DFT results

scrutinyite (lead dioxide), interstitial sulfur atom; r2SCAN; relaxation volume Ω_rel of an interstitial sulfur atom 61.6 Å3; change in total magnetic moment of the cell on adding one S atom 0.00 μ_B